Simulation summary

Q: What does DFT (PBE) give for BiGaIn2O6 [R3, no. 146]?
A: The unit cell volume (hexagonal axes, 30 atoms) is 392.9 Å³.

Q: What does r2SCAN+rVV10 give for NaPrSe3Sn [C2, no. 5]?
A: The unit cell volume (24 atoms) is 656.6 Å³.

Q: What does r2SCAN meta-GGA give for AlInS2Te2Zn [C2, no. 5]?
A: The unit cell volume is 388.4 Å³, the number of formula units Z is 2 and the volume per atom is 27.74 Å³.

Q: What does Stillinger-Weber (force field) give for Cd2SSe4Zn3 [R3m, no. 160]?
A: The cell volume V (hexagonal axes) is 723.3 Å³ and the number of atoms in the cell is 30.

Q: What does PET-OMat-S (machine-learned potential) give for CoPtCu2 [P4mm]?
A: The cell volume (Z = 1) is 50.68 Å³.

Task: estimate the revPBE+D3 result for cubic perovskite barium iridate.
Answer: unit cell volume 65.75 Å³ and number of atoms in the cell 5

Task: estimate the MACE-MPA-0 (machine-learned potential) result for Cu2LiPtTi8 [C2/m, no. 12].
Answer: conventional cell volume (24 atoms) 371.4 Å³

Q: What does r2SCAN meta-GGA give for TiP4 [C2/c]?
A: The cell volume (20 atoms) is 346.8 Å³ and the volume per atom is 17.34 Å³.

Task: estimate the r2SCAN+SOC result for B5Ga2N6P [R3m, no. 160].
Answer: unit cell volume (hexagonal axes, 42 atoms) 346.6 Å³

Task: estimate the r2SCAN meta-GGA result for F8Li5Y [I-4m2, no. 119].
Answer: unit cell volume 278.5 Å³, number of formula units Z 2 and volume per atom 9.945 Å³

Task: estimate the PBE+D3(BJ) result for Bi5GaIn5Sb [Pmm2, no. 25].
Answer: conventional cell volume 342.0 Å³ and number of formula units Z 1

Q: What does r2SCAN meta-GGA give for Ga3O6Sc [Pna21, no. 33]?
A: The unit cell volume is 430.8 Å³ and the number of atoms in the cell is 40.

Q: What does r2SCAN meta-GGA give for WO3 (tungsten trioxide) [Pm-3m, no. 221]?
A: The volume of the conventional unit cell (Z = 1) is 54.72 Å³.

Task: estimate the DFT-LDA result for K2CaCdSb2 [P-4m2].
Answer: unit cell volume 191.3 Å³ and number of atoms in the cell 6

Q: What does r2SCAN meta-GGA give for 8H-zinc sulfide?
A: The unit-cell volume is 313.3 Å³, the number of formula units Z is 8 and the volume per atom is 19.58 Å³.

Task: estimate the r2SCAN0 result for Li3AlF6 [Pna21].
Answer: cell volume (Z = 4) 366.8 Å³

Q: What does r2SCAN meta-GGA give for LaSc2Cu4Al [R-3m]?
A: The volume of the conventional unit cell (hexagonal axes, 24 atoms) is 445.4 Å³ and the volume per atom is 18.56 Å³.

Q: What does r2SCAN meta-GGA give for Ba2Ti3Sb4 [Ibam]?
A: The volume of the conventional unit cell is 1130 Å³, the number of atoms in the cell is 36 and the volume per atom is 31.39 Å³.

Q: What does r2SCAN meta-GGA give for Co2NbGe2 [P4/mbm]?
A: The volume of the unit cell (10 atoms) is 130.9 Å³.

Q: What does HISS give for Al2PZr6 [P-62m, no. 189]?
A: The volume of the unit cell (Z = 1) is 182.3 Å³.

Q: What does DFT (PBEsol) give for AsGa2InSb2 [Imm2, no. 44]?
A: The unit cell volume is 341.6 Å³ and the number of formula units Z is 2.

Task: estimate the r2SCAN meta-GGA result for MgZn7SeTe7 [Pmm2].
Answer: cell volume 453.9 Å³ and number of formula units Z 1

Task: estimate the mBEEF result for AgZnZr2 [P4/mmm, no. 123].
Answer: unit cell volume (Z = 1) 75.96 Å³ and volume per atom 18.99 Å³

Task: estimate the PBEsol+D3 result for CaClI [C2/m, no. 12].
Answer: unit cell volume (Z = 4) 385.0 Å³

Task: estimate the r2SCAN+rVV10 result for Co3RhTe8 [C2/m, no. 12].
Answer: unit cell volume (24 atoms) 549.8 Å³

Q: What does DFT (PBEsol) give for Al3Rh2W [P4/mmm, no. 123]?
A: The unit cell volume is 82.57 Å³ and the number of formula units Z is 1.

Task: estimate the r2SCAN meta-GGA result for HfLi4S4 [I-42m, no. 121].
Answer: volume of the unit cell (18 atoms) 396.1 Å³

Q: What does DFT (PBEsol) give for BaHN [I4mm, no. 107]?
A: The cell volume is 101.7 Å³ and the number of atoms in the cell is 6.

Q: What does rev-vdW-DF2 give for Hf2S7SeSnZr [P1, no. 1]?
A: The volume of the conventional unit cell (12 atoms) is 279.9 Å³.

Q: What does optB88-vdW give for S2Ta5 [I4/mmm, no. 139]?
A: The unit cell volume is 243.2 Å³ and the number of atoms in the cell is 14.

Q: What does EAM (force field) give for Fe2Ni3Pt3 [P4mm, no. 99]?
A: The unit cell volume (Z = 1) is 97.64 Å³.

Q: What does AM05 give for AlZr [P-3m1]?
A: The conventional cell volume is 79.33 Å³ and the number of atoms in the cell is 4.